First-principles data

crystal  symmetry  functional  remark  result
Rb3AlF6  No. 139  PBEsol  doubtful  hole conductivity effective mass (directional harmonic mean) 6.614 m₀
RbCr2HfO8  No. 12  r2SCAN+U  -  number of electrons in occupied 4p states per Rb atom 6.0; occupied Rb 4p band centre relative to E_F -10.51 eV; number of electrons in occupied 3d states per Cr atom 3.9; occupied Cr 3d band centre relative to E_F -5.76 eV; number of electrons in occupied 5d states per Hf atom 1.7; occupied Hf 5d band centre relative to E_F -5.50 eV
stibiopalladinite (Pd5Sb2)  -  r2SCAN  -  unscreened free-carrier plasma energy ħω_p 2.12 eV; energy of the lowest plasmon mode 13.02 eV; localised surface plasmon Q factor (−ε_1/ε_2) for 633 nm light 0.33; solar absorptivity of the opaque material 39 %; T_vis of a 10 nm film 30 %; width of the photon-energy range with hyperbolic dispersion 0.00 eV
NbNiPt2  No. 59  r2SCAN  -  C44 91.8 GPa; C55 79.3 GPa; C66 66.2 GPa
CsAg7S4  No. 85  HSE06  -  theoretical bandgap energy 1.35 eV
Rh3B  No. 44  r2SCAN  -  formation energy per atom -0.17 eV/atom
Sr2Al6O11  No. 58  PBE0  -  electronic part of the relative permittivity (ε_el) 2.82; lowest optical phonon frequency at Γ 50 1/cm; maximum zone-center phonon frequency with LO-TO splitting 968 1/cm
LaNiO6Br  No. 149  HISS  not the ground state  C44 65.27 GPa; maximum local spin moment 1.753 μ_B; Poisson's ratio ν_H in the Hill approximation 0.320; longitudinal sound velocity v_l (polycrystalline) 6.457 km/s; aggregate shear-wave velocity V_S 3.320 km/s; θ_D from the mean sound velocity 478.2 K
PtCuAl  C2/m  r2SCAN  -  G 51.8 GPa; Young's modulus (Y) 142 GPa; negative ratio of transverse to axial strain 0.37; density ρ 11.7 g/cm3; inverse volume compressibility 181 GPa; Ranganathan–Ostoja-Starzewski anisotropy index 3.2
In5GaN3Sb3  P3m1  HSE06  -  theoretical bandgap energy 0.00 eV
La4O4S3  No. 38  r2SCAN  -  formation energy per atom -3.15 eV/atom
SrZn2GaSn  No. 107  r2SCAN  -  principal component of the electric field gradient at the strontium site 2.12 ×10²¹ V/m²; quadrupole asymmetry parameter for strontium 0.00; absolute value of eQV_zz/h at the strontium nucleus 15.6 MHz; position of the highest-frequency peak in the strontium NQR spectrum 2.60 MHz; principal component of the electric field gradient at the zinc site -2.96 ×10²¹ V/m²; quadrupole asymmetry parameter for zinc 0.47